Calculated properties

We ran r2SCAN + SOC on hole transport in Ba$_{2}$Sn (space group Pnma) (remark: The undoped crystal's own electrons and holes change the coefficient by 10 μV/K or more up to 10¹⁹ per cm³ at 600 K and up to 10²⁰ at 900 K, and the second set's often at heavier doping and lower temperature too. Those values, of which some even have their sign reversed, hang on the gap, and on giving electrons and holes the same relaxation time. r2SCAN usually makes a gap too narrow. HSE06 gives these bands a gap of 0.38 eV) and found that its thermopower S with 1e+18 carriers/cm³ at 900 K is -66 μV K⁻¹, its thermopower S with 1e+20 carriers/cm³ at 900 K is 207 μV K⁻¹ and its thermopower S with 1e+21 carriers/cm³ at 900 K is 109 μV K⁻¹. We ran r2SCAN + SOC on mobile electrons in AlNbO$_{4}$ (space group P2/c) and found that its thermopower S with 1e+18 carriers/cm³ at 900 K is -813 μV K⁻¹, its thermopower S with 1e+19 carriers/cm³ at 900 K is -614 μV K⁻¹, its thermopower S with 1e+20 carriers/cm³ at 900 K is -417 μV K⁻¹ and its thermopower S with 1e+21 carriers/cm³ at 900 K is -227 μV K⁻¹. We ran HSE06 + SOC on mobile electrons in Ta$_{2}$PdS$_{6}$ (space group C2/m) and found that its thermopower S with 1e+18 carriers/cm³ at 900 K is 28 μV K⁻¹, its thermopower S with 1e+19 carriers/cm³ at 900 K is -20 μV K⁻¹, its thermopower S with 1e+20 carriers/cm³ at 900 K is -231 μV K⁻¹ and its thermopower S with 1e+21 carriers/cm³ at 900 K is -99 μV K⁻¹. We ran r2SCAN + SOC on hole transport in wurtzite-derived Mg$_{2}$SbN$_{3}$ (space group Cmc2$_{1}$) and found that its thermopower S with 1e+18 carriers/cm³ at 900 K is 801 μV K⁻¹, its thermopower S with 1e+19 carriers/cm³ at 900 K is 603 μV K⁻¹, its thermopower S with 1e+20 carriers/cm³ at 900 K is 407 μV K⁻¹ and its thermopower S with 1e+21 carriers/cm³ at 900 K is 225 μV K⁻¹. When hole transport in Sr$_{2}$P$_{2}$TeO$_{9}$ (space group P-1) is calculated with r2SCAN + SOC (remark: The holes are so heavy that they may hop rather than move in bands, which the calculation assumes), the thermopower S with 1e+18 carriers/cm³ at 900 K is 775 μV K⁻¹, the thermopower S with 1e+19 carriers/cm³ at 900 K is 576 μV K⁻¹, the thermopower S with 1e+20 carriers/cm³ at 900 K is 378 μV K⁻¹ and the thermopower S with 1e+21 carriers/cm³ at 900 K is 180 μV K⁻¹. We ran r2SCAN + SOC on hole transport in chalcopyrite MgGeSb$_{2}$ (remark: The undoped crystal's own electrons and holes change the coefficient by 10 μV/K or more up to 10¹⁸ per cm³ at 600 K and up to 10¹⁹ at 900 K, and the second set's often at heavier doping and lower temperature too. Those values hang on the gap, and on giving electrons and holes the same relaxation time. r2SCAN usually makes a gap too narrow. HSE06 gives these bands a gap of 0.87 eV) and found that its thermopower S with 1e+18 carriers/cm³ at 900 K is 96 μV K⁻¹, its thermopower S with 1e+19 carriers/cm³ at 900 K is 349 μV K⁻¹, its thermopower S with 1e+20 carriers/cm³ at 900 K is 205 μV K⁻¹ and its thermopower S with 1e+21 carriers/cm³ at 900 K is 83 μV K⁻¹. We ran r2SCAN + SOC on mobile electrons in 1T-ZrTe$_{2}$ (space group P-3m1) (remark: The undoped crystal's own electrons and holes change the coefficient by 10 μV/K or more up to 10²¹ per cm³ at 300 K, up to 10²¹ at 600 K and up to 10²¹ at 900 K, and the second set's often at heavier doping and lower temperature too. Those values hang on the overlap, and on giving electrons and holes the same relaxation time. r2SCAN can close a real gap. HSE06 gives these bands no gap) and found that its thermopower S with 1e+18 carriers/cm³ at 900 K is -35 μV K⁻¹, its thermopower S with 1e+19 carriers/cm³ at 900 K is -35 μV K⁻¹, its thermopower S with 1e+20 carriers/cm³ at 900 K is -38 μV K⁻¹ and its thermopower S with 1e+21 carriers/cm³ at 900 K is -51 μV K⁻¹. When mobile electrons in Sr$_{2}$WO$_{5}$ (space group Pnma) is calculated with HSE06 + SOC, the thermopower S with 1e+18 carriers/cm³ at 900 K is -742 μV K⁻¹, the thermopower S with 1e+19 carriers/cm³ at 900 K is -544 μV K⁻¹, the thermopower S with 1e+20 carriers/cm³ at 900 K is -344 μV K⁻¹ and the thermopower S with 1e+21 carriers/cm³ at 900 K is -138 μV K⁻¹. We ran r2SCAN + SOC on mobile electrons in Ca$_{6}$PtO$_{8}$ (space group Fm-3m) and found that its thermopower S with 1e+18 carriers/cm³ at 900 K is -701 μV K⁻¹, its thermopower S with 1e+19 carriers/cm³ at 900 K is -503 μV K⁻¹, its thermopower S with 1e+20 carriers/cm³ at 900 K is -306 μV K⁻¹ and its thermopower S with 1e+21 carriers/cm³ at 900 K is -124 μV K⁻¹. When mobile electrons in Ca$_{4}$NF$_{5}$ (space group Immm) is calculated with r2SCAN + SOC, the thermopower S with 1e+18 carriers/cm³ at 900 K is -563 μV K⁻¹, the thermopower S with 1e+19 carriers/cm³ at 900 K is -366 μV K⁻¹ and the thermopower S with 1e+20 carriers/cm³ at 900 K is -180 μV K⁻¹. When mobile electrons in SrRh$_{2}$Ga$_{2}$ (space group Fddd) is calculated with r2SCAN + SOC (remark: The undoped crystal's own electrons and holes change the coefficient by 10 μV/K or more up to 10¹⁹ per cm³ at 300 K, up to 10²⁰ at 600 K and up to 10²¹ at 900 K, and the second set's often at heavier doping and lower temperature too. Those values hang on the gap, and on giving electrons and holes the same relaxation time. HSE06 gives these bands a gap of 0.05 eV), the thermopower S with 1e+18 carriers/cm³ at 900 K is -31 μV K⁻¹, the thermopower S with 1e+19 carriers/cm³ at 900 K is -35 μV K⁻¹, the thermopower S with 1e+20 carriers/cm³ at 900 K is -75 μV K⁻¹ and the thermopower S with 1e+21 carriers/cm³ at 900 K is -142 μV K⁻¹. When electrons in SrB6 (space group Pm-3m) is calculated with r2SCAN + SOC (remark: The undoped crystal's own electrons and holes change the coefficient by 10 μV/K or more up to 10¹⁹ per cm³ at 300 K, up to 10²⁰ at 600 K and up to 10²⁰ at 900 K, and the second set's often at heavier doping and lower temperature too. Those values, of which some even have their sign reversed, hang on the gap, and on giving electrons and holes the same relaxation time. r2SCAN usually makes a gap too narrow. HSE06 gives these bands a gap of 0.41 eV), the thermopower S with 1e+18 carriers/cm³ at 900 K is 4 μV K⁻¹, the thermopower S with 1e+19 carriers/cm³ at 900 K is -7 μV K⁻¹ and the thermopower S with 1e+20 carriers/cm³ at 900 K is -91 μV K⁻¹.